Calculated properties

the a-ZrO2–crystalline IrV interface, with 7 interfacial O atoms per nm² was studied in r²SCAN with HSE06 band edges (remark: a learned potential made the glass; doubtful), where its Schottky barrier Φp equals 3.086 eV.